DFT results

| compound | symmetry | theory | remark | result |
|---|---|---|---|---|
| ordered Cd0.5Zn0.5S | Pmc21 | r2SCAN | signs depend on the cell's orientation | d33 (SHG) 13.9 pm/V; d32 (SHG) -6.54 pm/V; d31 (SHG) -4.81 pm/V |
| wurtz-stannite AgCd2GaS4 | - | r2SCAN | signs depend on the cell's orientation | d33 (SHG) -13.3 pm/V; d31 (SHG) 6.40 pm/V; d32 (SHG) 6.26 pm/V |